## radium zinc arsenide (RaZn₂As₂) (I4/mmm, no. 139)
r²SCAN results
electron DOS effective mass: 0.32 m_e
effective conduction band density of states (300 K): 4.6e+18 per cm³
CB1–CB2 separation: 0.92 eV
hole effective mass m_h*: 0.36 m_e
density-of-states mass m_d* for holes: 0.47 m_e
effective DOS N_v (T = 300 K): 8.2e+18 per cm³

## CdGaAlSe₃S (P1, no. 1)
r²SCAN+rVV10 results
electron DOS effective mass: 0.22 m_e
effective conduction band density of states (300 K): 2.5e+18 per cm³
CB1–CB2 separation: 0.77 eV
hole effective mass m_h*: 1.1 m_e
density-of-states mass m_d* for holes: 3.2 m_e
effective DOS N_v (T = 300 K): 1.5e+20 per cm³

## BaTm2Te4 (Pnma)
r²SCAN+rVV10 results
electron DOS effective mass: 0.48 m_e
effective conduction band density of states (300 K): 8.5e+18 per cm³
CB1–CB2 separation: 0.26 eV
hole effective mass m_h*: 0.50 m_e
density-of-states mass m_d* for holes: 0.77 m_e
effective DOS N_v (T = 300 K): 1.7e+19 per cm³

## Na3AcS3 (R-3)
r²SCAN+rVV10 results
electron DOS effective mass: 0.37 m_e
effective conduction band density of states (300 K): 5.5e+18 per cm³
CB1–CB2 separation: 1.05 eV
hole effective mass m_h*: 3.5 m_e
density-of-states mass m_d* for holes: 7.6 m_e
effective DOS N_v (T = 300 K): 5.2e+20 per cm³

## C₁₆H₁₈OS (P1̄, no. 2)
r²SCAN+rVV10 results
electron DOS effective mass: 3.6 m_e
effective conduction band density of states (300 K): 1.7e+20 per cm³
CB1–CB2 separation: 0.00 eV
hole effective mass m_h*: 15 m_e
density-of-states mass m_d* for holes: 7.6 m_e
effective DOS N_v (T = 300 K): 5.2e+20 per cm³

## RbK₃As₂O₅ (Cm, no. 8)
r²SCAN results
electron DOS effective mass: 1.9 m_e
effective conduction band density of states (300 K): 6.6e+19 per cm³
CB1–CB2 separation: 0.40 eV
hole effective mass m_h*: 4.8 m_e
density-of-states mass m_d* for holes: 4.2 m_e
effective DOS N_v (T = 300 K): 2.2e+20 per cm³

## beta-MoO3 (P21/c)
r²SCAN results
electron DOS effective mass: 2.1 m_e
effective conduction band density of states (300 K): 7.5e+19 per cm³
CB1–CB2 separation: 0.00 eV
hole effective mass m_h*: 2.7 m_e
density-of-states mass m_d* for holes: 5.8 m_e
effective DOS N_v (T = 300 K): 3.5e+20 per cm³

## K₄PtP₂S₈ (P1̄, no. 2)
r²SCAN+rVV10 results
electron DOS effective mass: 2.4 m_e
effective conduction band density of states (300 K): 9.4e+19 per cm³
CB1–CB2 separation: 0.51 eV
hole effective mass m_h*: 4.5 m_e
density-of-states mass m_d* for holes: 6.7 m_e
effective DOS N_v (T = 300 K): 4.3e+20 per cm³

## Ba₇H₁₂F₂ (P6̄, no. 174)
r²SCAN results
electron DOS effective mass: 5.0 m_e
effective conduction band density of states (300 K): 2.8e+20 per cm³
CB1–CB2 separation: 0.06 eV
hole effective mass m_h*: 3.5 m_e
density-of-states mass m_d* for holes: 5.0 m_e
effective DOS N_v (T = 300 K): 2.8e+20 per cm³

## Rb4H4Te2O10·10H2O (P-1)
r²SCAN results
electron DOS effective mass: 0.84 m_e
effective conduction band density of states (300 K): 1.9e+19 per cm³
CB1–CB2 separation: 1.30 eV
density-of-states mass m_d* for holes: 18 m_e
effective DOS N_v (T = 300 K): 1.9e+21 per cm³
valence-band separation E_v1 − E_v2: 0.03 eV

## NbSeCl (R3m, no. 160)
r²SCAN+rVV10 results
electron DOS effective mass: 2.5 m_e
effective conduction band density of states (300 K): 1e+20 per cm³
CB1–CB2 separation: 0.50 eV
hole effective mass m_h*: 1.2 m_e
density-of-states mass m_d* for holes: 1.2 m_e
effective DOS N_v (T = 300 K): 3.2e+19 per cm³

## rubidium ruthenium chloride (Rb₂RuCl₆) (Fm3̄m, no. 225)
r²SCAN+rVV10 results
electron DOS effective mass: 3.3 m_e
effective conduction band density of states (300 K): 1.5e+20 per cm³
energy separation to the next conduction band of the same spin: 0.00 eV
absolute energy difference between the majority- and minority-spin conduction band edges: 1.21 eV
hole effective mass m_h*: 5.8 m_e
density-of-states mass m_d* for holes: 8.7 m_e

## Zn2P4O12·8H2O (P-1)
r²SCAN results
electron DOS effective mass: 0.51 m_e
effective conduction band density of states (300 K): 9e+18 per cm³
CB1–CB2 separation: 2.25 eV
hole effective mass m_h*: 11 m_e
density-of-states mass m_d* for holes: 9.6 m_e
effective DOS N_v (T = 300 K): 7.4e+20 per cm³

## zinc manganese selenide (Zn₄MnSe₅) (P3m1, no. 156)
r²SCAN results
electron DOS effective mass: 0.17 m_e
effective conduction band density of states (300 K): 1.7e+18 per cm³
energy separation to the next conduction band of the same spin: 0.20 eV
hole effective mass m_h*: 1.1 m_e
density-of-states mass m_d* for holes: 1.6 m_e
effective DOS N_v (T = 300 K): 5.2e+19 per cm³

## potassium lanthanum neodymium oxide (K₃La₂NdO₆) (C2/m, no. 12)
r²SCAN results
electron DOS effective mass: 1.7 m_e
effective conduction band density of states (300 K): 5.8e+19 per cm³
CB1–CB2 separation: 0.46 eV
hole effective mass m_h*: 3.9 m_e
density-of-states mass m_d* for holes: 9.0 m_e
effective DOS N_v (T = 300 K): 6.7e+20 per cm³

## C₂₂H₁₀Cl₄N₂ (P1̄, no. 2)
r²SCAN+rVV10 results
electron DOS effective mass: 3.1 m_e
effective conduction band density of states (300 K): 1.4e+20 per cm³
CB1–CB2 separation: 0.69 eV
hole effective mass m_h*: 3.8 m_e
density-of-states mass m_d* for holes: 4.8 m_e
effective DOS N_v (T = 300 K): 2.6e+20 per cm³

## K4InPu3O12 (I4/mmm)
r²SCAN results
electron DOS effective mass: 12 m_e
effective conduction band density of states (300 K): 1.1e+21 per cm³
energy separation to the next conduction band of the same spin: 0.00 eV
hole effective mass m_h*: 4.3 m_e
density-of-states mass m_d* for holes: 4.7 m_e
effective DOS N_v (T = 300 K): 2.5e+20 per cm³

## sodium manganese zirconium sulfide (Na₂MnZr₂S₆) (C2/m, no. 12)
r²SCAN results
electron DOS effective mass: 1.7 m_e
effective conduction band density of states (300 K): 5.7e+19 per cm³
energy separation to the next conduction band of the same spin: 0.00 eV
hole effective mass m_h*: 4.7 m_e
density-of-states mass m_d* for holes: 6.0 m_e
effective DOS N_v (T = 300 K): 3.6e+20 per cm³

## C₇H₉BO₃ (P2₁/c, no. 14)
r²SCAN+rVV10 results
electron DOS effective mass: 5.1 m_e
effective conduction band density of states (300 K): 2.9e+20 per cm³
CB1–CB2 separation: 0.00 eV
hole effective mass m_h*: 14 m_e
density-of-states mass m_d* for holes: 12 m_e
effective DOS N_v (T = 300 K): 1e+21 per cm³

## barium tantalum molybdenum nitride (Ba₂TaMoN₅) (Cmc2₁, no. 36)
r²SCAN results
electron DOS effective mass: 4.0 m_e
effective conduction band density of states (300 K): 2e+20 per cm³
CB1–CB2 separation: 0.00 eV
hole effective mass m_h*: 2.1 m_e
density-of-states mass m_d* for holes: 3.9 m_e
effective DOS N_v (T = 300 K): 1.9e+20 per cm³

## ordered CuGa₀.₅Al₀.₅Se₂ (I4̄, no. 82)
r²SCAN results
electron DOS effective mass: 0.13 m_e
effective conduction band density of states (300 K): 1.2e+18 per cm³
CB1–CB2 separation: 1.08 eV
hole effective mass m_h*: 0.81 m_e
density-of-states mass m_d* for holes: 0.91 m_e
effective DOS N_v (T = 300 K): 2.2e+19 per cm³

## Y2Sc4Te9 (P-3c1)
r²SCAN+rVV10 results
electron DOS effective mass: 5.9 m_e
effective conduction band density of states (300 K): 3.6e+20 per cm³
CB1–CB2 separation: 0.00 eV
hole effective mass m_h*: 0.27 m_e
density-of-states mass m_d* for holes: 0.29 m_e
effective DOS N_v (T = 300 K): 3.9e+18 per cm³

## rock-salt LiBr (Fm-3m)
r²SCAN results
electron DOS effective mass: 0.36 m_e
effective conduction band density of states (300 K): 5.5e+18 per cm³
hole effective mass m_h*: 1.4 m_e
density-of-states mass m_d* for holes: 8.9 m_e
effective DOS N_v (T = 300 K): 6.7e+20 per cm³
valence-band separation E_v1 − E_v2: 0.00 eV

## Fe₃TiSb₂(PO₄)₆ (P1, no. 1)
r²SCAN+U results
electron DOS effective mass: 24 m_e
effective conduction band density of states (300 K): 2.9e+21 per cm³
energy separation to the next conduction band of the same spin: 0.01 eV
absolute energy difference between the majority- and minority-spin conduction band edges: 0.02 eV
density-of-states mass m_d* for holes: 15 m_e
effective DOS N_v (T = 300 K): 1.4e+21 per cm³